First-principles data

## monoclinic Ca2Ta2O7 (space group P21)
the study of doping limits (r2SCAN, against HSE06's band edges) results
E_CBM − E_pin for n-type doping: 0.23 eV
p-type pinning energy relative to the VBM: 1.56 eV

## KBS2 (space group R-3c)
the study of doping limits (r2SCAN, against HSE06's band edges) results
E_CBM − E_pin for n-type doping: 0.88 eV

## monoclinic GeSi2Se6 (space group C2/c)
the study of doping limits (r2SCAN+rVV10, against HSE06's band edges) results
E_CBM − E_pin for n-type doping: -0.295 eV
p-type pinning energy relative to the VBM: -0.19 eV

## Cs2Cu2TiSe4 (space group P42/mcm)
the study of doping limits (r2SCAN+rVV10, against HSE06's band edges) results
E_CBM − E_pin for n-type doping: 0.32 eV
p-type pinning energy relative to the VBM: 0.06 eV
minimum of the electron and hole doping limits: 0.06 eV

## In4GaAs5 (space group C2)
the study of doping limits (r2SCAN, against HSE06's band edges) results
E_CBM − E_pin for n-type doping: -1.09 eV
p-type pinning energy relative to the VBM: -0.56 eV

## tetragonal Sr2ZnGe2O7 (space group P-421m)
the study of doping limits (r2SCAN, against HSE06's band edges) results
E_CBM − E_pin for n-type doping: 0.35 eV
p-type pinning energy relative to the VBM: 1.76 eV
minimum of the electron and hole doping limits: 0.35 eV

## cubic Y3Ga5O12 (space group Ia-3d)
the study of doping limits (r2SCAN, against HSE06's band edges) results
E_CBM − E_pin for n-type doping: 0.06 eV
p-type pinning energy relative to the VBM: 1.01 eV

## tetragonal LiBaTeF (space group P4/nmm)
the study of doping limits (r2SCAN, against HSE06's band edges) results
E_CBM − E_pin for n-type doping: -0.05 eV